Simulation summary

bilayer with Bi2Se3 on top of SnS / r2SCAN+rVV10 with HSE06 band edges (remark: unreliable, as it has next to no gap; this method failed a lab check: barrier for holes) / valence band discontinuity ΔEv (positive if higher in SnS): 0.989 eV
bilayer with SnO on top of MoSi2N4 / r2SCAN+rVV10 with HSE06 band edges (remark: this method failed a lab check: barrier for holes) / valence band discontinuity ΔEv (positive if higher in MoSi2N4): 0.0803 eV